First-principles data

At the dielectric-dependent PBE0 level, the SiO$_{0.44}$N$_{1.04}$/Ge heterojunction (remark: a learned potential made the glass; this method failed its lab check) shows a calculated insulator gap of 5.788 eV.

According to dielectric-dependent PBE0, the Sr$_{0.7}$Al$_{0.3}$O$_{0.99}$N$_{0.11}$/Ge heterojunction (remark: a learned potential made the glass; this method failed its lab check) has a calculated insulator gap of 4.035 eV.

According to dielectric-dependent PBE0, amorphous Sm0.8Sc0.2O1.5 on 4H-SiC (remark: a learned potential made the glass; 4f levels left out) has a calculated insulator gap of 5.462 eV.

According to dielectric-dependent PBE0, amorphous B0.9Al0.1O1.5 on monolayer MoS2 (remark: a learned potential made the glass; this method failed its lab check) has a calculated insulator gap of 10.032 eV.

At the dielectric-dependent PBE0 level, the Si$_x$Zr$_{1-x}$O$_2$ (x = 0.7)/Ge heterojunction (remark: a learned potential made the glass; this method failed its lab check) shows a calculated insulator gap of 8.191 eV.

At the dielectric-dependent PBE0 level, the Sc$_{0.8}$Ta$_{0.2}$O$_{1.7}$/GaN heterojunction (remark: a learned potential made the glass) shows a calculated insulator gap of 5.776 eV.